Computed values

Crystal & Space group & Case & Functional & Remark & Mean electron effective mass [m_e] \\
\hline
C10H28Cl4N4O4 & P-1, #2 & - & r2SCAN+rVV10 & - & 1.90 \\
Cl8 K3 Mg1 Rb3 & R-3m, #166 & - & r2SCAN+rVV10 & - & 0.52 \\
O3 Pb2 & P2_1/c, #14 & - & r2SCAN & - & 1.40 \\
Ba2NiTeO6 & Fm-3m & - & r2SCAN+U & - & 0.31 \\
Al3 O12 Sc3 W1 & R3, #146 & - & OFR2 & doubtful & 5.29 \\
Cl2 I4 K2 Sn1 & C2/m, #12 & - & r2SCAN+D3(BJ)-ATM & - & 0.43 \\
Sr4TaNbO9 & P3c1 & - & PBEsol & - & 2.60 \\
In3 O4 V1 & Imm2, #44 & - & PBEsol & - & 0.57 \\
Al1 As1 O4 & P2_1, #4 & - & optPBE-vdW & - & 0.55 \\
Li1 Nb1 O12 Te3 & P2, #3 & - & r2SCAN & - & 0.61 \\
N8 Pb3 Si3 & P-6, #174 & - & GLLB-SC & - & 0.32 \\
C10H24Cu2N4O8 & P-1 & at 1 GPa & r2SCAN+D3(BJ) & not the ground state; doubtful: two programs disagree under rVV10 & 4.94 \\